Compound & Space group & Theory & Result \\
\hline
ordered Ga$_{0.75}$Al$_{0.25}$P & P$\bar{4}$3m & r²SCAN & EFG asymmetry (P) 0.00 \\
NaLiAgAs & F-43m & PET-MAD-S 1.6 (machine-learned potential) & bulk modulus K 46 GPa \\